Computed values

Q: What does r²SCAN give for GaCrS<sub>3</sub> in C2/c?
A: The calculated a<sub>V</sub> (lowest direct gap) is -1.20 eV, the log-log slope of magnetic moment versus volume is 0.39 and the bulk modulus under hydrostatic loading is 84.3 GPa.